compound; symmetry; case; theory; remark; highest optical phonon frequency at Γ [1/cm]
orthorhombic GaAl₅As₆; Pmm2, no. 25; 0.5 GPa; PBEsol; without LO-TO splitting; 380